DFT results

With r2SCAN, we obtain for orthorhombic LaPd₄Ge (space group Cmmm) (remark: metallic, and in good metals electrons carry most of the heat) a bulk/shear modulus ratio of 3.68, a speed of longitudinal sound waves of 4.38 km/s, a S-wave velocity V_S of 1.95 km/s, an average sound velocity of 2.20 km/s, a Debye temperature θ_D of 250 K and an amorphous limit of the lattice thermal conductivity of 0.67 W/m-K.

With r2SCAN, we obtain for ScMgZn6 (space group Amm2) a mean Bader basin volume V_Bader of Sc of 11.7 Å³, a mean Bader basin volume V_Bader of Mg of 6.2 Å³ and a mean Bader basin volume V_Bader of Zn of 18.3 Å³.

With r2SCAN, we obtain for the 121Sb nuclear gamma resonance (NGR) spectrum of monoclinic Co₂Sb₃Te (space group Pm) an average Mössbauer isomer shift (IS) referenced to InSb of -0.40 mm/s.

With r2SCAN, we obtain for SrMnO3 (space group C2221) a T_CW of -389 K.

Calculations on cubic Kr (space group Fm3̄m) with HSE06+D3 yield an absorption edge at α = 10 μm⁻¹ of 9.211 eV, a reflectivity R(λ = 589 nm) of 2.300 %, a n at 589 nm of 1.357, an extinction coefficient at 589 nm of 0.000, a n at 193 nm of 1.435 and an extinction coefficient at 193 nm of 0.000. In the lab, Kr (solid, Fm-3m) shows a refractive index of 1.346 (at 546.1 nm, solid at the triple point).

With r2SCAN, we obtain for orthorhombic Ga₂Ge₂S₅ (space group Pna2₁) a lattice contribution to the thermal conductivity along a at 300 K (Boltzmann transport, r2SCAN functional) of 3.56 W/m-K, a κ_L along b at 300 K (r2SCAN, phonon BTE) of 3.19 W/m-K, a c-axis κ_lat at 300 K from first-principles Boltzmann transport (r²SCAN) of 2.38 W/m-K, a mean free path above which phonons carry half of the heat at 300 K (Boltzmann transport, r²SCAN) of 73.4 nm, a r2SCAN-BTE orientationally averaged lattice thermal conductivity at 300 K in the isotopically pure limit of 3.10 W/m-K and a fractional four-phonon contribution to the inverse lifetime of heat-carrying phonons at 300 K from Boltzmann transport theory at the r2SCAN level of 4.8 %.

With r2SCAN+U and HSE06, we obtain for monoclinic BaMnGaF₇ (space group C2/c) a vibrational frequency with the highest IR intensity of 516 cm⁻¹, an absolute infrared intensity of the most intense band of 192 km/mol, a sum of IR intensities of 2345 km/mol and a wavenumber of the highest-lying longitudinal polar phonon of 567 cm⁻¹.

With r2SCAN, we obtain for AgAu5Ga (space group P4/mmm) a shear modulus of 18.9 GPa, an E-modulus of 53.9 GPa, a Poisson's ratio σ of 0.43, a volumetric mass density of 15.3 g/cm^3, a bulk modulus of 128 GPa and a Ranganathan–Ostoja-Starzewski anisotropy index of 1.0.

With r2SCAN with HSE06 band edges, we obtain for a substitutional Mg impurity at the Cu site in tetragonal AgCuGa₂Se₄ (space group I4̄) an ε(+1/0) − E_v of 1.30 eV and an E_c − ε(+1/0) of 0.01 eV.

With the study of a defect (r2SCAN+rVV10, along one configuration coordinate), we obtain for P on S's site in Zn2BeS3 (space group Cc) a Huang–Rhys parameter S of the defect center of 9.3 and a width of the acceptor-related luminescence band at room temperature of 0.35 eV.

With HSE06+D3, we obtain for CNH6F (space group R3m) (+1.5% biaxial strain in the (0001) plane) a min. optical phonon freq. at Γ (imag. as negative) of 129.8 cm⁻¹.

With HSE06, we obtain for interstitial La in orthorhombic LaYTe₃ (space group Cmcm) (remark: further charges may be stable) an ε(+3/+2) − E_v of 0.37 eV, an E_c − ε(+3/+2) of 0.20 eV, an ε(+2/+1) − E_v of 0.48 eV, an E_c − ε(+2/+1) of 0.09 eV, an ε(+1/0) − E_v of 0.55 eV and an E_c − ε(+1/0) of 0.02 eV.

Calculations on triclinic C₁₆H₂₆Cl₂N₄O₄Pt (space group P1̄) with HSE06 yield a theoretical minimum direct band gap of 2.85 eV, a theoretical E_gap with SO coupling of 2.86 eV and a theoretical minimum direct band gap with spin-orbit coupling of 2.88 eV.

With r2SCAN+U, we obtain for SrNiHf2O6 (space group P21/m) a site magnetic moment (max.) of 1.65 Bohr magnetons, a μ_0M_s of 0.00 T and an energy by which FM order is favored over the best competing order of -99 meV per magnetic atom.

With HSE06, we obtain for tetragonal Cs₄USe₄ (space group I4̄2m) a theoretical bandgap energy of 2.9 eV.

Calculations on β-AlGaO3/β-AlIn0.5Ga0.5O3 on β-Ga2O3(001) with a dielectric-dependent hybrid + spin-orbit coupling (remark: this method failed a lab check: barrier for holes) yield an E_v(first layer) - E_v(second layer) of -0.172 eV.

Calculations on rhombohedral ordered Ba₀.₅Ca₀.₅F (space group R3̄m) (at a temperature of 300 K) with r2SCAN (remark: metallic, and in good metals electrons carry most of the heat; the lattice part leaves out scattering by electrons, so may be too high) yield a κ_ph of 5.2 W/m-K, a monoisotopic lattice thermal conductivity of 5.2 W/m-K, a lattice thermal conductivity at a grain size of 100 nm of 2.9 W/m-K, a lattice contribution to the thermal diffusivity of 3.5 mm²/s, a volumetric specific heat at constant volume of 1.47 MJ/(m³ K) and a heat-capacity-weighted anharmonic linewidth-to-frequency ratio in percent of 2.0.

Calculations on triclinic Cd(CH₄N₂S)₂(SCN)₂ (space group P1̄) with r2SCAN+rVV10 shifted to the HSE06 gap yield a refractive index at 589 nm in a direction 38° from the a axis of 1.71, a refractive index at 589 nm at 51° to the c axis of 1.89 and a refractive index at 589 nm at 39° to the c axis of 2.23.

Calculations on orthorhombic Rb₂AgVS₄ (space group Fddd) with r2SCAN + spin-orbit coupling yield a magnitude of the valence-band spin splitting of 0.00 meV, a valence-band spin-splitting coefficient α of 0.00 eV Å, a SOC-induced conduction-band spin splitting of 0.00 meV and a CB spin-splitting coefficient α of 0.00 eV Å.

Calculations on trigonal BiInS₂ (space group P3m1) with r2SCAN+rVV10 shifted to the HSE06 gap yield a refractive index in the long-wavelength limit of 3.34, an ε_inf of 11.2, a n at 589 nm of 4.22, an optical anisotropy Δn in the long-wavelength limit of 0.002, a Δn at 589 nm of 0.166 and a direct optical absorption onset E_onset at 1 μm⁻¹ of 1.76 eV.

Calculations on monoclinic BaMoO₄ (space group P2₁/m) with r2SCAN yield an effective mass of electrons of 7.40 m_e.

Calculations on trigonal SrMnIrO₆ (space group P312) with r2SCAN+U shifted to the HSE06 gap yield a refractive index in the long-wavelength limit of 2.41, an ε_inf of 5.83, a n at 589 nm of 2.80, an optical anisotropy Δn in the long-wavelength limit of 0.228, a Δn at 589 nm of 0.075 and a direct optical absorption onset E_onset at 1 μm⁻¹ of 2.07 eV.

With HSE06, we obtain for hexagonal La₅Pb₃P (space group P6₃/mcm) a theoretical E_gap with SO coupling of 0.00 eV.

With r2SCAN + spin-orbit coupling, we obtain for ZrMoCr4 (space group F-43m) a Cr orbital magnetic moment (spin quantization axis along c) of -0.018 Bohr magnetons and an orbital moment per Cr atom (M ∥ a) of -0.016 Bohr magnetons.